Simulation summary

crystal, space group, functional, result
monoclinic SiTe2, P21/c, r²SCAN+D3(BJ), conventional cell volume 404.2 Å³; number of atoms in the cell 12; volume per atom 33.68 Å³
tetragonal TiMoZn2, P4/mmm, r2SCAN, volume of the unit cell (Z = 1) 58.48 Å³
monoclinic TlPO3, P21/c, r2SCAN, cell volume (Z = 4) 327.8 Å³
rhombohedral BeSiF6, R-3, r²SCAN0, cell volume V (hexagonal axes) 215.5 Å³; number of atoms in the cell 24; volume per atom 8.980 Å³